Calculated properties

Calculations on WNi$_4$P$_{16}$ (#15) with r2SCAN meta-GGA yield a unit cell volume (84 atoms) of 1217 Å³.
With MACE-MPA-0+D3(BJ) (machine-learned potential), we obtain for SrPbTi$_2$O$_6$ (#121) a cell volume V (Z = 2) of 243.5 Å³ and a volume per atom of 12.17 Å³.
Calculations on BeHgGe$_2$P$_4$ (#42) with HSE06 hybrid DFT yield a conventional cell volume (Z = 4) of 626.8 Å³.
With HISS, we obtain for Ba$_2$Cd$_2$Au$_4$ZnAg (#21) a unit cell volume (20 atoms) of 503.5 Å³.
With DFT (PBE), we obtain for CuIn (#166) a volume of the conventional unit cell (hexagonal axes) of 110.8 Å³, a number of atoms in the cell of 6 and a volume per atom of 18.46 Å³.
With r²SCAN+rVV10, we obtain for LaBr$_3$(ClO$_2$)$_2$ (#10) a conventional cell volume (Z = 1) of 237.9 Å³ and a volume per atom of 23.79 Å³.
With r²SCAN+rVV10, we obtain for Zr3Ti3W4Se17S3 (P3) a conventional cell volume of 688.5 Å³ and a number of formula units Z of 1.
With GFN1-xTB (tight binding), we obtain for ZrPtS$_2$Se$_2$ (#6) (remark: doubtful: it relaxed to a cell whose proportions differ from the given one's by over 8%) a volume of the conventional unit cell (6 atoms) of 120.7 Å³.
With r2SCAN meta-GGA, we obtain for Li$_7$Ge$_3$OsO$_{12}$ (#5) a unit-cell volume of 411.2 Å³ and a number of atoms in the cell of 46.
Calculations on FeCuSi (#63) with r2SCAN meta-GGA yield a volume of the conventional unit cell (Z = 4) of 139.3 Å³.
With DFT (PBE), we obtain for Cs$_2$Cu$_2$TiSe$_4$ (#132) a volume of the conventional unit cell (Z = 2) of 510.3 Å³ and a volume per atom of 28.35 Å³.
Calculations on Ag$_8$Si (#139) with r2SCAN meta-GGA yield a unit-cell volume of 305.8 Å³ and a number of formula units Z of 2.
With optB88-vdW, we obtain for Ga$_4$Bi$_3$Sb (#215) a volume of the conventional unit cell of 265.0 Å³, a number of formula units Z of 1 and a volume per atom of 33.12 Å³.
Calculations on NiPdGe (#129) with DFT (PBEsol) yield a unit cell volume of 79.74 Å³ and a number of atoms in the cell of 6.
Calculations on Zn$_7$Se$_2$Te$_5$ (#160) with PET-OMat-S (machine-learned potential) yield a unit-cell volume (hexagonal axes, 42 atoms) of 1170 Å³.
Calculations on AgHgNpCl$_6$ (#149) with r²SCAN+rVV10 yield a unit cell volume of 237.1 Å³ and a number of formula units Z of 1.
With r²SCAN+rVV10, we obtain for Rb3ScF6 (Fm-3m) a volume of the conventional unit cell of 777.6 Å³ and a number of atoms in the cell of 40.
With PET-OMAD-S (machine-learned potential), we obtain for Pt$_8$CuAg$_3$Ga$_4$ (#71) a volume of the conventional unit cell (Z = 2) of 471.4 Å³ and a volume per atom of 14.73 Å³.
Calculations on ScZrP$_2$ (#227) with DFT (PBEsol) yield a unit cell volume (Z = 16) of 1147 Å³.
With r2SCAN meta-GGA, we obtain for Mg$_3$Zn$_4$S$_5$Se$_2$ (#160) a volume of the unit cell (hexagonal axes, 42 atoms) of 912.9 Å³.
Calculations on Sc$_3$Sn$_2$N$_4$ (#166) with r2SCAN meta-GGA yield a cell volume (hexagonal axes) of 451.6 Å³ and a number of formula units Z of 3.
With DFT (PBEsol), we obtain for LiGaSSe (#9) a volume of the conventional unit cell of 340.8 Å³ and a number of atoms in the cell of 16.
Calculations on Ba2HfO4 (I4/mmm) with MACE-MPA-0 (machine-learned potential) yield a conventional cell volume (14 atoms) of 240.3 Å³.
With DFT (PBEsol), we obtain for NiGe (C2/m) a cell volume V of 210.2 Å³, a number of atoms in the cell of 16 and a volume per atom of 13.13 Å³.
Calculations on CrNi3Sb4 (P-3m1) with r2SCAN meta-GGA yield a conventional cell volume of 145.0 Å³ and a number of formula units Z of 1.
Calculations on ErZn$_5$ (#191) with MACE-MPA-0 (machine-learned potential) yield a unit cell volume (Z = 1) of 99.57 Å³.
With r²SCAN+D3(BJ), we obtain for ZrP$_2$O$_6$Cl$_2$ (#164) a unit-cell volume (11 atoms) of 173.8 Å³.
Calculations on NaSi$_2$ (#213) with r2SCAN meta-GGA yield a unit cell volume of 257.9 Å³ and a number of atoms in the cell of 12.
Calculations on TaRuRhAl (P4mm) with WC yield a volume of the unit cell of 58.07 Å³ and a number of formula units Z of 1.
With r2SCAN meta-GGA, we obtain for ZrMnAu$_4$ (#123) a unit cell volume of 107.3 Å³, a number of atoms in the cell of 6 and a volume per atom of 17.89 Å³.
With DFT (PBEsol), we obtain for TaNbCN (#160) a unit cell volume (hexagonal axes, Z = 3) of 130.0 Å³.
Calculations on cubic perovskite lead metastannate with DFT (PBE) yield a unit cell volume of 70.39 Å³, a number of formula units Z of 1 and a volume per atom of 14.08 Å³.